crystal, symmetry, system, theory, remark, result
ZnBa₃As₂O, P4/mmm, pressure: 2 GPa, r2SCAN, -, hole effective mass (harmonic mean over directions) 0.314 mₑ; median energy of optical transitions 4.313 eV
CuTeF₆, P1̄, -, r²SCAN+U, -, occupation n_3d per Cu atom 9.1; occupied Cu 3d band centre relative to the VBM -3.95 eV; occupation n_5s per Te atom 1.8; occupied Te 5s band centre relative to the VBM -8.36 eV; occupation n_5p per Te atom 1.3; occupied Te 5p band centre relative to the VBM -6.54 eV
BP(110) with a cubic GaN(110) overlayer, -, -, r²SCAN+rVV10, this method missed its lab check, conduction band offset of GaN with respect to BP -1.05 eV
BiCa₃P, P4/mbm, -, r²SCAN+rVV10, -, energy separation ΔE to the next valence band 0.00 eV